First-principles data

- triclinic Mg$_2$ScWO$_6$ in P1: r2SCAN+U vibrational entropy (50 K) 6 J/(mol K), vibrational entropy (100 K) 30 J/(mol K), vibrational entropy (200 K) 100 J/(mol K), vibrational entropy (298 K) 166 J/(mol K), vibrational entropy (600 K) 314 J/(mol K), vibrational entropy (1000 K) 436 J/(mol K)
- tetragonal Mg$_2$Pt$_6$B in P4/mmm: r2SCAN energy above hull 89 meV/atom, cohesive energy 5.47 eV/atom, states at Fermi level 0.45 per eV per atom, unenhanced Sommerfeld coefficient 9.63 mJ/(mol K²), density 15.33 g/cm³, formation energy with spin-orbit coupling -0.576 eV/atom
- orthorhombic RuRhAl$_4$ in Cmmm: PBEsol+DMFT electronic heat capacity coefficient γ 10.218 mJ/(mol K²)
- Y3MgAgAu2Al2 in Amm2: r2SCAN energy above hull 13 meV/atom, cohesive energy 4.13 eV/atom, states at Fermi level 0.55 per eV per atom, unenhanced Sommerfeld coefficient 11.61 mJ/(mol K²), density 7.25 g/cm³, formation energy with spin-orbit coupling -0.710 eV/atom
- MgZrPd2Cu2Al2 in P-4m2: r2SCAN energy above hull 99 meV/atom, cohesive energy 4.35 eV/atom, states at Fermi level 0.42 per eV per atom, unenhanced Sommerfeld coefficient 8.00 mJ/(mol K²), density 6.93 g/cm³
- V2Co21B6 in Fm-3m: r2SCAN volume at 300 K 9.72 Å³/atom, density at 300 K 8.28 g/cm³, static bulk modulus 239 GPa, bulk modulus at 0 K 232 GPa, bulk modulus at 300 K 228 GPa, heat capacity at constant pressure at 300 K 635 J/(mol K)
- tetragonal zinc carbodiimide (ZnCN2) in I$\bar{4}$2d: r2SCAN, quasi-harmonic to first order, at constant pressure, with the electrons' part, if any heat capacity at constant pressure at 300 K by r2SCAN 66.0 J/(mol K)
- trigonal HfTiVTe$_6$ in P3m1, under biaxial strain of -0.8% in the (0001) plane: PBEsol+DMFT electronic heat capacity coefficient γ 26.919 mJ/(mol K²)
- trigonal LaZrPd$_2$Ge$_2$ in P$\bar{3}$m1: PBEsol+DMFT electronic heat capacity coefficient γ 7.170 mJ/(mol K²)
- monoclinic Sr$_2$Co$_2$As$_2$N in C2/m: r2SCAN energy above hull 0.0 meV/atom, cohesive energy 4.12 eV/atom, states at Fermi level 0.39 per eV per atom, unenhanced Sommerfeld coefficient 6.51 mJ/(mol K²), density 5.73 g/cm³
- tetragonal Ti$_3$Pd$_{12}$Ag in P4/mmm: r2SCAN energy above hull 0.0 meV/atom, cohesive energy 4.66 eV/atom, states at Fermi level 0.42 per eV per atom, unenhanced Sommerfeld coefficient 16.0 mJ/(mol K²), density 10.6 g/cm³
- HfV4S8 in P63/mmc: r2SCAN isochoric heat capacity (50 K) 39 J/(mol K), isochoric heat capacity (100 K) 125 J/(mol K), isochoric heat capacity (200 K) 238 J/(mol K), isochoric heat capacity (298 K) 280 J/(mol K), isochoric heat capacity (600 K) 312 J/(mol K), isochoric heat capacity (1000 K) 320 J/(mol K)
- hexagonal Ti$_3$Mo$_2$C$_3$N$_2$ in P6$_3$/mmc: r2SCAN, quasi-harmonic to first order, at constant pressure, with the electrons' part, if any heat capacity at constant pressure at 300 K by r2SCAN 180 J/(mol K)
- trigonal copper indium selenide (CuInSe2) in P3m1: r2SCAN+rVV10 isochoric heat capacity (50 K) 41.2 J/(mol K), isochoric heat capacity (100 K) 72.4 J/(mol K), isochoric heat capacity (200 K) 91.2 J/(mol K), isochoric heat capacity (298 K) 95.6 J/(mol K), isochoric heat capacity (600 K) 98.8 J/(mol K), isochoric heat capacity (1000 K) 99.2 J/(mol K)
- hexagonal Ti$_4$AlGeC$_2$ in P$\bar{6}$m2: r2SCAN energy above hull 17 meV/atom, cohesive energy 6.02 eV/atom, states at Fermi level 0.38 per eV per atom, unenhanced Sommerfeld coefficient 7.12 mJ/(mol K²), density 4.82 g/cm³
- D022 HfGa$_3$ in I4/mmm: r2SCAN vibrational entropy (50 K) 15.6 J/(mol K), vibrational entropy (100 K) 52.4 J/(mol K), vibrational entropy (200 K) 109.6 J/(mol K), vibrational entropy (298 K) 146.8 J/(mol K), vibrational entropy (600 K) 215.2 J/(mol K), vibrational entropy (1000 K) 265.6 J/(mol K)
- LaZr3N4 in Pm-3m: PBEsol lowest optical phonon at the zone centre (negative if imaginary) 91.63 cm⁻¹, mean linear thermal expansion coefficient at 300 K 9.166 10⁻⁶/K, mean Grüneisen parameter at 300 K 2.260, heat capacity at constant pressure at 300 K 175.52 J/(mol K), entropy at 298.15 K 193.76 J/(mol K)
- orthorhombic CaLaMn$_2$O$_6$ in Pmn2$_1$: r2SCAN+U energy above hull 0.0 meV/atom, states at Fermi level 0.13 per eV per atom, unenhanced Sommerfeld coefficient 3.1 mJ/(mol K²), density 5.68 g/cm³ [measured: La0.5Ca0.5MnO3 (alloy, orthorhombic perovskite, Pnma): density = 5.69 g/cm³ (powder XRD Rietveld)]
- orthorhombic Zr$_2$Co$_2$Sn in Cmmm: PBEsol+DMFT electronic heat capacity coefficient γ 10.830 mJ/(mol K²)
- monoclinic Ta$_4$Cr$_2$Al$_3$C$_3$ in C2/c: r2SCAN energy above hull 111 meV/atom, cohesive energy 6.44 eV/atom, states at Fermi level 0.31 per eV per atom, unenhanced Sommerfeld coefficient 8.9 mJ/(mol K²), density 9.68 g/cm³, formation energy with spin-orbit coupling -0.408 eV/atom
- Ba2HfZrO6 in Fm-3m: r2SCAN, harmonic, at constant volume harmonic heat capacity at 298 K by r2SCAN 208 J/(mol K)
- YbV4O8 in P21/c: r2SCAN+U energy above hull 0.0 meV/atom, states at Fermi level 0.34 per eV per atom, unenhanced Sommerfeld coefficient 10.3 mJ/(mol K²), density 5.96 g/cm³, formation energy with spin-orbit coupling -2.752 eV/atom
- hexagonal RuRh in P$\bar{6}$m2: PET-OMAD-S (machine-learned potential) lowest optical phonon at the zone centre (negative if imaginary) 188.4 cm⁻¹, mean linear thermal expansion coefficient at 300 K 6.526 10⁻⁶/K, thermal expansion coefficient across the c axis at 300 K 4.608 10⁻⁶/K, thermal expansion coefficient along the c axis at 300 K 10.36 10⁻⁶/K, mean Grüneisen parameter at 300 K 2.108, heat capacity at constant pressure at 300 K 46.94 J/(mol K)
- orthorhombic trilithium niobate (Li3NbO4) in Pmn2$_1$: r2SCAN vibrational entropy (50 K) 6.4 J/(mol K), vibrational entropy (100 K) 26.4 J/(mol K), vibrational entropy (200 K) 78.4 J/(mol K), vibrational entropy (298 K) 129.6 J/(mol K), vibrational entropy (600 K) 244.8 J/(mol K), vibrational entropy (1000 K) 340.8 J/(mol K)
- TaCrNb2C4 in C2/m: PBEsol+DMFT electronic heat capacity coefficient γ 21.456 mJ/(mol K²)
- Al2Ru in P4/mmm: PBEsol+DMFT electronic heat capacity coefficient γ 2.694 mJ/(mol K²)
- Co6Ga2Al in C2/m: PBEsol+DMFT electronic heat capacity coefficient γ 162.99 mJ/(mol K²)
- Zr6CuAl2 in P-62m: r2SCAN energy above hull 33 meV/atom, cohesive energy 5.30 eV/atom, states at Fermi level 1.01 per eV per atom, unenhanced Sommerfeld coefficient 21.42 mJ/(mol K²), density 5.96 g/cm³
- tetragonal SrRuPF in P4/nmm, (1 0 0) slab, t$_{film}$ = 6.0 Å: PBEsol+DMFT electronic heat capacity coefficient γ 6.040 mJ/(mol K²)
- tetragonal MnPd$_7$Sb$_2$ in I4/mmm: r2SCAN energy above hull 52 meV/atom, cohesive energy 4.11 eV/atom, states at Fermi level 0.32 per eV per atom, unenhanced Sommerfeld coefficient 7.4 mJ/(mol K²), density 9.92 g/cm³, formation energy with spin-orbit coupling -0.400 eV/atom
- BaRh2Si2 in P21/c: r2SCAN energy above hull 0.0 meV/atom, cohesive energy 5.41 eV/atom, states at Fermi level 0.32 per eV per atom, unenhanced Sommerfeld coefficient 3.80 mJ/(mol K²), density 6.49 g/cm³
- triclinic H$_9$Si$_3$N in P$\bar{1}$: r2SCAN+rVV10 vibrational entropy (50 K) 22 J/(mol K), vibrational entropy (100 K) 56 J/(mol K), vibrational entropy (200 K) 114 J/(mol K), vibrational entropy (298 K) 162 J/(mol K), vibrational entropy (600 K) 287 J/(mol K), vibrational entropy (1000 K) 411 J/(mol K)